## AlSi6P (R3m)
DFT (r2SCAN) results
magnetic moment per formula unit: 0.00 μB

## LuSc22MoSe24S24 (P1)
HSEsol results
remark: the magnetic order is undecided
total magnetic moment: 3.00 μB per formula unit